First-principles data

AlB2-type NbB2 was studied in r²SCAN+rVV10, where its unit cell volume equals 27.60 Å³ and its number of atoms in the cell equals 3.
Within PBEsol, Ga2AsSb in R3m is found to have a cell volume (hexagonal axes) of 614.0 Å³, a number of atoms in the cell of 24 and a volume per atom of 25.58 Å³.
alpha-CuAlCl4 was studied in rev-vdW-DF2, where its conventional cell volume (Z = 2) equals 286.1 Å³.
Within HSEsol, ZrTi2O in Cmmm, No. 65 is found to have a unit-cell volume of 114.3 Å³ and a number of formula units Z of 2.
Within r²SCAN, SrPd3O6 in Cmmm, No. 65 is found to have a cell volume of 242.4 Å³ and a number of formula units Z of 2.
Within r²SCAN+rVV10, LaMg3Bi3 in R-3, No. 148 is found to have a unit cell volume (hexagonal axes, Z = 6) of 1353 Å³.
Within LDA, Y2GaSi2 in P4/mbm, No. 127 is found to have a unit cell volume of 193.4 Å³ and a number of atoms in the cell of 10.
YHfFe4 in F-43m, No. 216 was studied in PBEsol, where its unit cell volume (Z = 4) equals 343.1 Å³ and its volume per atom equals 14.29 Å³.